DFT results

1. DyCo2Si2 (I4/mmm): r2SCAN CIE L* 71, color coordinate a* 5, b* (CIELAB color) 2, C*_ab 6
2. Al2In4Ca3 (C2/m): r2SCAN CIE L* 82, color coordinate a* -1, b* (CIELAB color) 2, C*_ab 2
3. Dy2AuAl6Si4 (R-3m): r2SCAN CIE L* 76, color coordinate a* 2, b* (CIELAB color) 2, C*_ab 3
4. Zn7Pd2Ca3 (R-3m): r2SCAN CIE L* 88, color coordinate a* -1, b* (CIELAB color) 10, C*_ab 10
5. BaSr3Ag (Pm-3m): r2SCAN CIE L* 81, color coordinate a* -10, b* (CIELAB color) 11, C*_ab 15
6. Al6Co5Li (Cmmm): r2SCAN CIE L* 73, color coordinate a* 4, b* (CIELAB color) 12, C*_ab 13
7. 3R-Nb2CS2: r²SCAN+rVV10 CIE L* 65, color coordinate a* -3, b* (CIELAB color) -6, C*_ab 6
8. RuMoTi2 (P4/mmm): r2SCAN CIE L* 80, color coordinate a* -1, b* (CIELAB color) 2, C*_ab 2
9. In2La6NF (Fm-3m): r²SCAN+rVV10 CIE L* 81, color coordinate a* 3, b* (CIELAB color) 2, C*_ab 3
10. In3Pd (Pnma): r2SCAN CIE L* 89, color coordinate a* 0.00, b* (CIELAB color) 0.00, C*_ab 0.00
11. Mg8Au2In (Imm2): r2SCAN CIE L* 91, color coordinate a* 0.00, b* (CIELAB color) 2, C*_ab 2
12. BaPd6Ge4 (P-6m2): r2SCAN CIE L* 74, color coordinate a* 3, b* (CIELAB color) 0.00, C*_ab 3
13. Mg2GaAl (C2/m): r2SCAN CIE L* 91, color coordinate a* 0.00, b* (CIELAB color) -3, C*_ab 3
14. Ba2Mg4GeSi3 (P-4m2): r2SCAN CIE L* 70, color coordinate a* -3, b* (CIELAB color) -9, C*_ab 10
15. CuSc3Ge3 (C2/m): r2SCAN CIE L* 75, color coordinate a* 0.00, b* (CIELAB color) 1, C*_ab 1
16. ThCr2Si2-type Co2NdSi2: r2SCAN CIE L* 70, color coordinate a* -2, b* (CIELAB color) 4, C*_ab 4